PBEsol predicts that SrCaTiO4 (Cmcm) has a cell volume V of 360.3 Å³, a number of atoms in the cell of 28 and a volume per atom of 12.87 Å³. PBEsol predicts that KBiHfTiO6 (F-43m) has a volume of the conventional unit cell of 505.0 Å³ and a number of formula units Z of 4. r²SCAN+rVV10 predicts that K2PuBr6 (C2/m) has a cell volume V of 611.8 Å³ and a number of atoms in the cell of 18. PBE predicts that Hf2GeSiO8 (I-4) has a conventional cell volume (24 atoms) of 247.6 Å³. PET-OMAD-S+D3(BJ) (machine-learned potential) gives CdI2-type hafnium(IV) sulfide a unit cell volume (Z = 1) of 60.76 Å³ and a volume per atom of 20.25 Å³. r²SCANh predicts that paraelectric rubidium dihydrogen orthophosphate (I-42d) has a unit cell volume (Z = 4) of 413.8 Å³ and a volume per atom of 12.93 Å³. r2SCAN gives Na2SrPbI6 (R3) a cell volume (hexagonal axes, 30 atoms) of 1262 Å³ and a volume per atom of 42.07 Å³. PBEsol predicts that Pb3HfNb2O9 (Cmmm) has a unit-cell volume (30 atoms) of 401.9 Å³. r2SCAN predicts that BiAu3O6 (C2/m) has a unit cell volume of 291.8 Å³ and a number of atoms in the cell of 20. LDA gives lanthanum tristannide (R-3m) a cell volume V (hexagonal axes, Z = 9) of 937.4 Å³. r2SCAN gives Mn4Co8Ga3Si (R-3m) a unit-cell volume (hexagonal axes) of 541.0 Å³ and a number of formula units Z of 3. r²SCAN+rVV10 gives SrCaBe4As4 (P4/mmm) a volume of the conventional unit cell of 177.7 Å³ and a number of atoms in the cell of 10.